Calculated properties

tetragonal UBiTe (P4/nmm) by r2SCAN+rVV10 → modulus of rigidity 35.8 GPa, Young's modulus 89.9 GPa, Poisson's ratio σ 0.26, crystallographic density Dx 10.4 g/cc, incompressibility K 60.7 GPa, universal anisotropy factor AU 0.86
tetragonal PtCo8 (I4/mmm) by r2SCAN → modulus of rigidity 102 GPa, Young's modulus 262 GPa, Poisson's ratio σ 0.28, crystallographic density Dx 10.7 g/cc, incompressibility K 201 GPa, universal anisotropy factor AU 1.1
LBO (LBO) by r2SCAN → modulus of rigidity 49 GPa, Young's modulus 125 GPa
tetragonal IrLaBN (P4/nmm) by r2SCAN → modulus of rigidity 80.1 GPa, Young's modulus 211 GPa, Poisson's ratio σ 0.32, crystallographic density Dx 10.4 g/cc, incompressibility K 192 GPa, universal anisotropy factor AU 0.29
tetragonal Al2GaZnCa (I4mm) by r2SCAN → modulus of rigidity 57.7 GPa, Young's modulus 136 GPa, Poisson's ratio σ 0.18, crystallographic density Dx 3.97 g/cc, incompressibility K 69.9 GPa, universal anisotropy factor AU 0.07
AgGe2Te3 (Immm) by r2SCAN+rVV10 → modulus of rigidity 27.1 GPa, Young's modulus 70.9 GPa, Poisson's ratio σ 0.31, crystallographic density Dx 6.99 g/cc, incompressibility K 60.6 GPa, universal anisotropy factor AU 0.78
Ca2NiGe3 (Pmm2) by r2SCAN → modulus of rigidity 37.2 GPa, Young's modulus 93.7 GPa, Poisson's ratio σ 0.26, crystallographic density Dx 4.65 g/cc, incompressibility K 61.2 GPa, universal anisotropy factor AU 0.77
monoclinic ZrLu2S5 (C2/m) by r2SCAN+rVV10 → modulus of rigidity 30 GPa, Young's modulus 75 GPa
SrLaCu2 (R3m) by r2SCAN+rVV10 → modulus of rigidity 9.9 GPa, Young's modulus 26.7 GPa, Poisson's ratio σ 0.35, crystallographic density Dx 5.06 g/cc, incompressibility K 28.8 GPa, universal anisotropy factor AU 1.2
rhombohedral InHoTe2 (R-3m) by r2SCAN+rVV10 → modulus of rigidity 23 GPa, Young's modulus 56 GPa
Bi2TeS2 (R3m) by r2SCAN+rVV10 → modulus of rigidity 20.6 GPa, Young's modulus 51.5 GPa, Poisson's ratio σ 0.25, crystallographic density Dx 7.03 g/cc, incompressibility K 30.9 GPa, universal anisotropy factor AU 1.6
orthorhombic In2BiSbO8 (Cmmm) by r2SCAN → modulus of rigidity 74.8 GPa, Young's modulus 196 GPa, Poisson's ratio σ 0.31, crystallographic density Dx 7.43 g/cc, incompressibility K 166 GPa, universal anisotropy factor AU 2.1
triclinic CaLiP3O9 (P-1) by r2SCAN+rVV10 → modulus of rigidity 35 GPa, Young's modulus 87 GPa
CsCl-type RhMg (Pm-3m) by r2SCAN → modulus of rigidity 66.2 GPa, Young's modulus 170 GPa, Poisson's ratio σ 0.28, crystallographic density Dx 7.16 g/cc, incompressibility K 129 GPa, universal anisotropy factor AU 0.24
hexagonal AlBe2LiP2Se (P63) by r2SCAN → modulus of rigidity 56 GPa, Young's modulus 136 GPa
cubic AlIr7 (Fm-3m) by r2SCAN → modulus of rigidity 203 GPa, Young's modulus 508 GPa, Poisson's ratio σ 0.25, crystallographic density Dx 20.2 g/cc, incompressibility K 344 GPa, universal anisotropy factor AU 0.23
monoclinic Al2Ba2Si3 (C2/m) by r2SCAN → modulus of rigidity 29.0 GPa, Young's modulus 72.2 GPa, Poisson's ratio σ 0.25, crystallographic density Dx 3.63 g/cc, incompressibility K 47.3 GPa, universal anisotropy factor AU 0.45
BaMgAu2Zn2 (P-3m1) by r2SCAN → modulus of rigidity 23.2 GPa, Young's modulus 61.7 GPa, Poisson's ratio σ 0.33, crystallographic density Dx 8.43 g/cc, incompressibility K 60.3 GPa, universal anisotropy factor AU 0.73
tetragonal ZnV2Ti3 (P4/mmm) by r2SCAN → modulus of rigidity 60.1 GPa, Young's modulus 155 GPa, Poisson's ratio σ 0.29, crystallographic density Dx 5.41 g/cc, incompressibility K 121 GPa, universal anisotropy factor AU 0.67
monoclinic Mo3InSeS2 (Pm) by r2SCAN+rVV10 → modulus of rigidity 24 GPa, Young's modulus 61 GPa
Cu3Au-type InSc3 by r2SCAN → modulus of rigidity 43.6 GPa, Young's modulus 107 GPa, Poisson's ratio σ 0.23, crystallographic density Dx 4.48 g/cc, incompressibility K 65.7 GPa, universal anisotropy factor AU 0.18; vs measured: InSc3 (hexagonal, P63/mmc): density 4.38 g/cm³
triclinic Mg3AgTlTe5 (P1) by r2SCAN+rVV10 → modulus of rigidity 12 GPa, Young's modulus 33 GPa
Li2CdGe (Fm-3m) by r2SCAN+rVV10 → modulus of rigidity 18 GPa, Young's modulus 48 GPa
CuHg2BS4 (I-42m) by r2SCAN+rVV10 → modulus of rigidity 18 GPa, Young's modulus 50 GPa